Simulation summary

## Hg2ZnTe3 (mercury zinc telluride) (No. 164)
PBEsol results
volume of the conventional unit cell (Z = 1): 153.3 Å³
volume per atom: 25.55 Å³

## Zn3Mg2Se4Te (No. 44)
PBEsol results
volume of the conventional unit cell: 500.3 Å³
number of formula units Z: 2

## calcium titanate-type magnesium aluminum oxide
rigid-ion Morse (force field) results
volume of the conventional unit cell (Z = 4): 238.2 Å³
volume per atom: 8.507 Å³

## SnGePb6 (P-42m)
r²SCAN results
volume of the conventional unit cell: 308.3 Å³
number of formula units Z: 1